| compound | symmetry | system | method | cleaving energy [J m⁻²] |
|---|---|---|---|---|
| Pt3S2Se4 | C2/m, #12 | two-dimensional crystal, 2 ML | r²SCAN+D3(BJ)-ATM | 0.30 |